Calculated properties

formula	space group	functional	remark	result
BaCaI₄	Cmmm	MACE-MPA-0 (machine-learned potential)	-	unit cell volume (12 atoms) 610.2 Å³
Cd₂ZnS₂Se	Cm	LDA	-	conventional cell volume 277.1 Å³; number of atoms in the cell 12; volume per atom 23.10 Å³
Cu2ZnTiS2Se2	Fmm2	r²SCAN	-	cell volume V (Z = 4) 649.8 Å³
Ti₆PdAu	Pm3̄	PBEsol	-	cell volume 126.4 Å³; number of atoms in the cell 8; volume per atom 15.79 Å³
Sc₅CCl₈	C2/m	r²SCAN	-	unit-cell volume (28 atoms) 588.6 Å³
Y6Ir4AgAu	I4/mmm	r²SCAN	-	cell volume V (24 atoms) 506.4 Å³
perovskite-type rubidium niobate	Amm2	r²SCAN	-	cell volume V 137.9 Å³; number of formula units Z 2
In₂SeS	Cm	PBE+D3(BJ)	-	unit cell volume 660.0 Å³; number of formula units Z 6
Ti₂Ni₂Zn₃	R3̄m	r²SCAN	-	unit cell volume (hexagonal axes, 21 atoms) 289.0 Å³
MgZn₂Al₃	P2/m	PET-OMAD-S (machine-learned potential)	-	unit-cell volume (Z = 1) 97.90 Å³
hexagonal tungsten monocarbide	P6̄m2	PBE	-	conventional cell volume (Z = 1) 21.04 Å³
Ho₂NiBi₄	P4̄m2	r²SCAN	-	conventional cell volume 186.8 Å³; number of formula units Z 1; volume per atom 26.69 Å³
TiMoCSi	Pmm2	HSE06	-	unit cell volume (8 atoms) 105.1 Å³
UMn₄P₂	P4₂/mnm	LDA	-	volume of the unit cell (14 atoms) 169.8 Å³; volume per atom 12.13 Å³
Re₄S₃Se₄Te	Pm	rev-vdW-DF2	-	unit cell volume 243.0 Å³; number of formula units Z 1
Ta₃Sn	Pm3̄n	PET-OMat-S (machine-learned potential)	-	unit-cell volume (Z = 2) 150.7 Å³; volume per atom 18.84 Å³
SrCa₂In₂Ge	Cmcm	r²SCAN	-	cell volume 730.8 Å³; number of formula units Z 4; volume per atom 30.45 Å³
Eu2Ir3Pt	R-3m	PBEsol	-	volume of the unit cell (hexagonal axes, 18 atoms) 325.8 Å³
yttrium platinum bismuth	F4̄3m	r²SCAN	-	unit-cell volume (12 atoms) 301.3 Å³
Rb₂LiTcO₄	I4̄	revPBE0	-	conventional cell volume (16 atoms) 280.4 Å³
Pb₂SnSeTe₂	C2	PET-OMAD-S (machine-learned potential)	-	unit cell volume 371.5 Å³; number of atoms in the cell 12
Hf₂MnIr	Fm3̄m	SevenNet-0 (machine-learned potential)	-	unit cell volume (16 atoms) 267.1 Å³
TaNbO5	Cm	PET-OMat-S (machine-learned potential)	-	unit cell volume (Z = 2) 201.6 Å³
bcc elemental iron	Im3̄m	PBE	-	volume of the conventional unit cell 22.70 Å³; number of atoms in the cell 2; volume per atom 11.35 Å³
Sc₂ZrTiCo₄	P4/mmm	r²SCAN	doubtful	conventional cell volume 121.5 Å³; number of atoms in the cell 8
gamma-Cu₃Sn	-	PBEsol	-	unit cell volume 222.9 Å³; number of formula units Z 4
TiV₂C	Cmcm	HISS+SOC	-	cell volume V 178.4 Å³; number of atoms in the cell 16
Y₂Ru₂Al	Cmce	r²SCAN	-	volume of the conventional unit cell 400.0 Å³; number of atoms in the cell 20; volume per atom 20.00 Å³
RbLaAsCl	R3m	SevenNet-0 (machine-learned potential)	-	unit cell volume (hexagonal axes, 12 atoms) 411.7 Å³
zincblende copper monoiodide	-	PBEsol	-	cell volume 208.9 Å³; number of atoms in the cell 8
delafossite CuRhO₂	R3̄m	r²SCAN	-	unit cell volume (hexagonal axes, Z = 3) 141.1 Å³
silicon(IV) selenide	P3₂21	LDA	-	cell volume V 214.5 Å³; number of atoms in the cell 9